Calculated properties

Q: What does DFT-r2SCAN give for Cd2Be2SSe3 in Amm2?
A: The unit-cell volume is 346.6 Å³, the number of formula units Z is 2 and the volume per atom is 21.66 Å³.

Task: estimate the DFT-PBEsol result for Zr3ScIr6In4 in Pm.
Answer: conventional cell volume (Z = 1) 258.3 Å³

Task: estimate the DFT-r2SCAN result for Ta4Mo3 in I4/mmm, no. 139.
Answer: volume of the unit cell (14 atoms) 236.3 Å³ and volume per atom 16.88 Å³

Task: estimate the DFT-PBEsol result for Co in Fd-3m, no. 227.
Answer: unit cell volume (24 atoms) 266.1 Å³

Q: What does r²SCAN+U give for Sm2MnScO6 in P21/c, no. 14?
A: The unit cell volume (Z = 2) is 243.6 Å³.

Q: What does DFT-PBEsol give for cubic EuTiO3?
A: The conventional cell volume (5 atoms) is 58.36 Å³ and the volume per atom is 11.67 Å³.

Task: estimate the r²SCAN+D4+SOC result for K2AuBr2Cl2 in Cmmm, no. 65.
Answer: volume of the conventional unit cell (14 atoms) 432.1 Å³

Q: What does DFT-r2SCAN give for SnS2 in I-42d?
A: The cell volume is 346.6 Å³, the number of atoms in the cell is 12 and the volume per atom is 28.88 Å³.

Task: estimate the DFT-PBEsol result for TiRh2B4 in Immm, no. 71.
Answer: cell volume (Z = 2) 128.1 Å³

Q: What does DFT-r2SCAN give for NiGa2ZrN4 in P3m1, no. 156?
A: The unit cell volume is 885.6 Å³ and the number of formula units Z is 10.

Q: What does DFT-r2SCAN give for HfZr2N2 in R-3m?
A: The volume of the conventional unit cell (hexagonal axes) is 215.2 Å³, the number of atoms in the cell is 15 and the volume per atom is 14.35 Å³.

Q: What does vdW-DF3-opt1 give for φ-AgIn2?
A: The cell volume is 266.1 Å³ and the number of formula units Z is 4.